Task: estimate the r2SCAN+D4 result for BiLuTe3 in R3m, rhombohedral.
Answer: volume of the unit cell (hexagonal axes, 15 atoms) 510.1 Å³ and volume per atom 34.01 Å³

Q: What does DFT (r2SCAN) give for Ti3Co2Zn3 in P-62m?
A: The volume of the unit cell is 112.3 Å³ and the number of formula units Z is 1.

Task: estimate the r2SCAN+U result for Cr4O3(AsO4)2 in P-1.
Answer: unit cell volume (Z = 1) 181.1 Å³

Task: estimate the DFT-PBEsol result for cubic Cs2NaAlF6 in Fm-3m.
Answer: unit-cell volume 630.0 Å³ and number of formula units Z 4

Q: What does DFT (r2SCAN) give for NbAu3 in I4/mmm?
A: The unit-cell volume is 139.1 Å³ and the number of formula units Z is 2.

Q: What does DFT-PBE give for FeRhSn in F-43m, cubic?
A: The volume of the unit cell (Z = 4) is 221.9 Å³.

Q: What does PET-OMat-S (machine-learned potential) give for Ir3NiPtSi5 in P4mm, tetragonal?
A: The cell volume (10 atoms) is 132.9 Å³.

Q: What does DFT-PBEsol give for Ge2Sb2Se5 in Cm, monoclinic?
A: The unit cell volume (Z = 2) is 457.7 Å³.

Q: What does EAM (force field) give for Al2MoTi3 in Cmmm, orthorhombic?
A: The volume of the conventional unit cell (Z = 4) is 420.1 Å³ and the volume per atom is 17.50 Å³.

Q: What does DFT-PBEsol give for Pb2Sn2Te3Se in I4/mmm?
A: The volume of the unit cell is 499.7 Å³ and the number of formula units Z is 2.

Q: What does DFT (r2SCAN) give for AsHf4Si3Te4 in P21/m, monoclinic?
A: The volume of the unit cell (24 atoms) is 562.3 Å³ and the volume per atom is 23.43 Å³.

Q: What does PET-OMat-S (machine-learned potential) give for AgCl6Cs2Y in Fm-3m, cubic?
A: The cell volume is 1277 Å³ and the number of formula units Z is 4.

Task: estimate the EAM (force field) result for Au6MgPd in I4/mmm, tetragonal.
Answer: conventional cell volume 272.4 Å³ and number of formula units Z 2

Q: What does DFT-PBEsol give for In3Sb6Sc2Y in P3m1, trigonal?
A: The cell volume (Z = 1) is 323.3 Å³.

Q: What does DFT-PBE give for Br3Li6N in I4/m, tetragonal?
A: The unit cell volume (Z = 2) is 360.1 Å³.

Q: What does DFT-PBEsol give for fergusonite LaNbO4?
A: The unit-cell volume is 325.1 Å³ and the number of atoms in the cell is 24.

Q: What does OFR2 give for Al3NbRu3Ti in Pmm2, orthorhombic?
A: The unit-cell volume (Z = 1) is 116.9 Å³.

Q: What does r2SCAN+rVV10 give for F3Ti in P63/mcm, hexagonal?
A: The unit cell volume is 103.3 Å³ and the number of atoms in the cell is 8.

Task: estimate the DFT (r2SCAN) result for Al4O8Sn in C2/m, monoclinic.
Answer: volume of the conventional unit cell (26 atoms) 274.3 Å³

Q: What does revPBE+D3 give for pseudobrookite MgO5Ti2?
A: The cell volume is 364.8 Å³ and the number of formula units Z is 4.

Task: estimate the r2SCAN+U result for InMn2O6U in R3, rhombohedral.
Answer: unit-cell volume (hexagonal axes, Z = 3) 386.4 Å³ and volume per atom 12.88 Å³

Q: What does hybrid DFT (HSE06) give for ordered Cd0.25Zn0.75Se0.5S0.5 in P-4m2, tetragonal?
A: The cell volume is 182.4 Å³ and the number of atoms in the cell is 8.

Q: What does MACE-MPA-0 (machine-learned potential) give for Ti3Co6NiPt2 in C2/m?
A: The conventional cell volume is 302.7 Å³ and the number of formula units Z is 2.

Q: What does HISS give for BrCs2Hg in Cmcm, orthorhombic?
A: The cell volume (16 atoms) is 832.6 Å³ and the volume per atom is 52.03 Å³.